Within DFT-r2SCAN, FeNiRh₄Al₂ in P4/mmm is found to have a mean atoms-in-molecules (AIM) basin volume for Fe of 9.8 Å³, a mean atoms-in-molecules (AIM) basin volume for Ni of 10.5 Å³, a mean atoms-in-molecules (AIM) basin volume for Rh of 18.4 Å³ and a mean atoms-in-molecules (AIM) basin volume for Al of 5.3 Å³.
Cu₂FeSiSe₄ in I4̄2m was studied in DFT-r2SCAN, where its Vzz(Cu) equals -1.09 ×10²¹ V/m², its EFG asymmetry (Cu) equals 0.06, its unsigned quadrupole coupling constant (QCC) of Cu equals 5.81 MHz, its highest-frequency Cu NQR line equals 2.91 MHz, its Vzz(Fe) equals -11.3 ×10²¹ V/m² and its EFG asymmetry (Fe) equals 0.03.